[HSE06] monoclinic Ta2Pt4Ni3 (C2/m), (001) slab, thickness t = 7.5 Å: density of states within about 0.2 eV of the Fermi level = 0.647 states/eV per atom
[HSE06] CrIr5 (Cmmm), (010) surface, 22.7 Å film: density of states within about 0.2 eV of the Fermi level = 0.591 states/eV per atom, spin polarisation near the Fermi level = 24.85 %, largest spin moment on one atom = 2.813 μB
[r2SCAN] cubic niobium monoxide (Pm-3m), +2% equibiaxial strain in (110): density of states within about 0.2 eV of the Fermi level = 0.355 states/eV per atom, energy relative to the unstrained cell = 14.83 meV/atom, mean in-plane stress, positive in tension = 9.254 GPa
[PBEsol] PbSi5C2 (Amm2): density of states within about 0.2 eV of the Fermi level = 0.208 states/eV per atom
[HSE06] Sc2ZrTe4 (Cmmm): density of states within about 0.2 eV of the Fermi level = 0.478 states/eV per atom
[LDA] Sc2N (P-3m1): density of states within about 0.2 eV of the Fermi level = 0.997 states/eV per atom, mean Fermi velocity = 2.363 10⁵ m/s
[r²SCAN+rVV10] monoclinic Hg2Sn2TeSSe2 (Cm): density of states within about 0.2 eV of the Fermi level = 0.212 states/eV per atom
[AM05] monoclinic V4Pt (C2/m): density of states within about 0.2 eV of the Fermi level = 1.100 states/eV per atom
[PBEsol] cubic FeRu7 (Fm-3m), with the lattice vectors of TiRu7: density of states within about 0.2 eV of the Fermi level = 1.145 states/eV per atom, spin polarisation near the Fermi level = -12.78 %, largest spin moment on one atom = 1.851 μB
[r²SCAN+SOC] A15 V3Pt (Pm-3n), -0.75% uniaxial strain along [110]: density of states within about 0.2 eV of the Fermi level = 1.307 states/eV per atom, energy relative to the unstrained cell = 0.633 meV/atom, uniaxial stress, positive in tension = -2.041 GPa
[OFR2] rhombohedral V2GaC (R-3m): density of states within about 0.2 eV of the Fermi level = 0.626 states/eV per atom, mean Fermi velocity = 3.162 10⁵ m/s
[mBEEF] NiAgCu6 (P2/m), at 7.5 GPa: density of states within about 0.2 eV of the Fermi level = 0.338 states/eV per atom
[r²SCAN+D3(BJ)] rhombohedral Bi (R-3m), +2.25% shear strain between [1-100] and [11-20] (remark: doubtful: the k-mesh, or the interpolation on it, may be too coarse): density of states within about 0.2 eV of the Fermi level = 0.076 states/eV per atom
[HSE06] CoSi (Pnma), +2.4% biaxial strain in the (001) plane: density of states within about 0.2 eV of the Fermi level = 0.246 states/eV per atom, energy relative to the unstrained cell = 15.43 meV/atom, mean in-plane stress, positive in tension = 8.913 GPa
[HSEsol] trigonal Co3PtNi2 (P3m1): density of states within about 0.2 eV of the Fermi level = 0.393 states/eV per atom, spin polarisation near the Fermi level = -40.69 %, largest spin moment on one atom = 2.180 μB
[r²SCAN+D3(BJ)] Nb4ZnSnC2 (P-6m2), (11-20) surface, 7.9 Å film: density of states within about 0.2 eV of the Fermi level = 0.603 states/eV per atom
[LDA] tetragonal SnNi4S4 (I-42m): density of states within about 0.2 eV of the Fermi level = 0.785 states/eV per atom
[HSE06] rhombohedral Sc4Au3In (R-3m), -2% equibiaxial strain in (10-10): density of states within about 0.2 eV of the Fermi level = 0.487 states/eV per atom, energy relative to the unstrained cell = 8.182 meV/atom, mean in-plane stress, positive in tension = -3.328 GPa
[N12] orthorhombic La2Ag3Si (Pmm2), with the lattice vectors of La2Pt3Si: density of states within about 0.2 eV of the Fermi level = 0.755 states/eV per atom
[r2SCAN] tetragonal CaSr3Zn2 (P4mm): density of states within about 0.2 eV of the Fermi level = 0.813 states/eV per atom, Drude plasma energy (mean over directions) = 3.632 eV, Drude plasma energy (in the basal plane) = 3.702 eV, Drude plasma energy (along c) = 3.489 eV, resistivity times mean free path, ρλ (mean over directions) = 20.45 10⁻¹⁶ Ω m², resistivity times mean free path, ρλ (in the basal plane) = 19.29 10⁻¹⁶ Ω m²
[r2SCAN] rhombohedral In4GaP4Bi (R3m), -3% equibiaxial strain in (0001): density of states within about 0.2 eV of the Fermi level = 0.177 states/eV per atom, energy relative to the unstrained cell = 17.35 meV/atom, mean in-plane stress, positive in tension = -3.368 GPa
[AM05] tetragonal TiMoRu2 (P4/mmm), +0.8% equibiaxial strain in (100) (remark: doubtful: the average over energy may be far from the value at the Fermi level itself, and can even change the other way): density of states within about 0.2 eV of the Fermi level = 0.776 states/eV per atom
[HSE06] Y2Cu2Te (P-6m2): density of states within about 0.2 eV of the Fermi level = 0.439 states/eV per atom
[HSE12] tetragonal MoVSi (P4/nmm): density of states within about 0.2 eV of the Fermi level = 0.403 states/eV per atom
[WC] tetragonal RuNi2Pt2Pd (P4/mmm), biaxially strained by +2% in the (001) plane, cell otherwise fixed: density of states within about 0.2 eV of the Fermi level = 1.596 states/eV per atom, spin polarisation near the Fermi level = -40.96 %, largest spin moment on one atom = 0.605 μB
[r2SCAN] orthorhombic TaZr2Ge6 (C222): density of states within about 0.2 eV of the Fermi level = 0.289 states/eV per atom
[HSEsol+SOC] orthorhombic WCu2Ni (Pmmm): density of states within about 0.2 eV of the Fermi level = 0.427 states/eV per atom
[LDA] tetragonal LaRhPtSi2 (P4/nmm): density of states within about 0.2 eV of the Fermi level = 0.423 states/eV per atom
[LDA] Pb3Hg2S4Te (R3m), at 4 GPa: density of states within about 0.2 eV of the Fermi level = 0.124 states/eV per atom
[SOGGA11] orthorhombic V5Zn (Cmmm), with the lattice vectors of V5Au: density of states within about 0.2 eV of the Fermi level = 1.310 states/eV per atom
[PBEsol] orthorhombic Ca2RhNiZn (Imm2), at 6 GPa: density of states within about 0.2 eV of the Fermi level = 0.419 states/eV per atom
[LDA] trigonal MoRuIrO6 (P3m1), -3.6% equibiaxial strain in (0001): density of states within about 0.2 eV of the Fermi level = 0.433 states/eV per atom, spin polarisation near the Fermi level = 4.64 %, largest spin moment on one atom = 1.216 μB